Calculated properties

Within r2SCAN+D3(BJ), CO2 (carbon dioxide) (space group P4_2/mnm) (remark: doubtful: two programs disagree under rVV10) is found to have a unit cell volume of 83.86 Å³ and a number of atoms in the cell of 6.

Within r2SCAN meta-GGA, CuNiCoSe4 (space group Imma) is found to have a unit cell volume of 501.5 Å³ and a number of atoms in the cell of 28.